First-principles data

| formula | space group | method | remark | coefficient of linear expansion at 300 K averaged over the three principal axes [10⁻⁶/K] | thermodynamic Grüneisen parameter γ_th at 300 K |
|---|---|---|---|---|---|
| silicon ditelluride (SiTe2) | I-42d, No. 122 | GGA-PBEsol | doubtful: two programs disagree under PBEsol | 8.030 | 0.318 |